Calculated properties

Bi2AsSe3 (P3m1)
functional: PBE+D3(BJ)
volume of the unit cell: 320.4 Å³
number of atoms in the cell: 12

L11 CoPt
functional: EAM (force field)
volume of the conventional unit cell (hexagonal axes): 77.47 Å³
number of atoms in the cell: 6

InGa<sub>7</sub>Te<sub>3</sub>Se<sub>5</sub> (P3m1, #156)
functional: PET-MAD-S 1.6+D3(BJ) (machine-learned potential)
unit cell volume: 435.0 Å³
number of formula units Z: 1

YNi<sub>3</sub>B<sub>2</sub> (P6/mmm, #191)
functional: DFT (r2SCAN)
cell volume V: 66.20 Å³
number of formula units Z: 1

SbFeSe<sub>3</sub> (R3, #146)
functional: DFT-PBEsol
cell volume (hexagonal axes): 662.1 Å³
number of formula units Z: 6

HfO<sub>2</sub> (hafnia) (P4<sub>2</sub>/nmc, #137)
functional: PET-OMAD-S (machine-learned potential)
conventional cell volume (6 atoms): 65.18 Å³
volume per atom: 10.86 Å³

KNaMg<sub>2</sub>P<sub>2</sub> (P4mm, #99)
functional: PET-MAD-S 1.6 (machine-learned potential)
conventional cell volume (6 atoms): 139.8 Å³

Co<sub>2</sub>Pt<sub>2</sub>Ni<sub>3</sub> (R-3m, #166)
functional: EAM (force field)
unit cell volume (hexagonal axes, Z = 3): 252.8 Å³

FeTi<sub>4</sub>Sn<sub>3</sub>O<sub>16</sub> (C2/m, #12)
functional: r2SCAN+U
unit cell volume: 530.9 Å³
number of atoms in the cell: 48

Y3BiO4Se2 (Amm2)
functional: DFT (r2SCAN)
volume of the conventional unit cell: 356.2 Å³
number of atoms in the cell: 20

MgCu<sub>2</sub>GeTe<sub>4</sub> (I-42m, #121)
functional: DFT-PBEsol
cell volume V: 446.3 Å³
number of formula units Z: 2

BaHgSnS<sub>4</sub> (Pnn2, #34)
functional: r2SCAN+rVV10
unit cell volume (Z = 4): 779.5 Å³

Cd3Hg2Te5 (I-4m2)
functional: Stillinger-Weber (force field)
unit-cell volume (20 atoms): 677.4 Å³

CaLaGe3 (Cmcm)
functional: DFT (r2SCAN)
volume of the conventional unit cell (20 atoms): 488.0 Å³

Sn2SiGeO8 (Pmmm)
functional: DFT-PBEsol
cell volume: 126.0 Å³
number of formula units Z: 1

SiP (silicon phosphide) (C2/m, #12)
functional: DFT (LDA)
volume of the conventional unit cell: 458.0 Å³
number of formula units Z: 12

Cu<sub>4</sub>BrCl<sub>3</sub> (P-43m, #215)
functional: DFT-PBEsol
unit cell volume: 154.7 Å³
number of formula units Z: 1
volume per atom: 19.33 Å³

Rh4Al3Zn (Im-3m)
functional: DFT-PBEsol
volume of the conventional unit cell (16 atoms): 209.7 Å³
volume per atom: 13.11 Å³

CdSnSTe (R3m, #160)
functional: DFT-PBE
unit cell volume (hexagonal axes, Z = 3): 321.6 Å³
volume per atom: 26.80 Å³

Al<sub>3</sub>NPAs (P3m1, #156)
functional: PET-MAD-S 1.6 (machine-learned potential)
unit cell volume: 105.7 Å³
number of atoms in the cell: 6

La<sub>5</sub>ZnTe<sub>4</sub> (I4/m, #87)
functional: r2SCAN+rVV10
conventional cell volume (20 atoms): 662.8 Å³

CsYHgTe<sub>3</sub> (Cmcm, #63)
functional: r2SCAN+rVV10
cell volume V: 879.6 Å³
number of atoms in the cell: 24

HfZrTi<sub>2</sub>O<sub>8</sub> (C222, #21)
functional: DFT-PBEsol
unit cell volume: 304.1 Å³
number of formula units Z: 2
volume per atom: 12.67 Å³

zinc-blende SiGe (F-43m)
functional: DFT-PBEsol
cell volume: 174.7 Å³
number of formula units Z: 4
volume per atom: 21.84 Å³

LaScCu2 (P4/mmm)
functional: DFT-PBEsol
unit-cell volume: 77.53 Å³
number of atoms in the cell: 4

Sn2Pb2SSe2Te (Pmmm)
functional: DFT-PBEsol
conventional cell volume: 223.3 Å³
number of formula units Z: 1

RuIr5 (C2/m)
functional: PET-MAD-S 1.6 (machine-learned potential)
cell volume: 169.8 Å³
number of formula units Z: 2

TiSn<sub>2</sub>O<sub>6</sub> (C2, #5)
functional: DFT-PBEsol
conventional cell volume: 231.0 Å³
number of formula units Z: 2

hexagonal potassium bismuthide (P6<sub>3</sub>/mmc, #194)
functional: DFT (r2SCAN)
volume of the unit cell: 361.7 Å³
number of formula units Z: 2

chalcopyrite zinc silicon nitride
functional: DFT (r2SCAN)
cell volume V: 163.7 Å³
number of formula units Z: 4
volume per atom: 10.23 Å³

YFe3 (R-3m)
functional: HSE06+D3
cell volume (hexagonal axes, Z = 9): 579.2 Å³
volume per atom: 16.09 Å³

LuTaO4 (P-4m2)
functional: PET-OMAD-S (machine-learned potential)
cell volume V (Z = 1): 66.52 Å³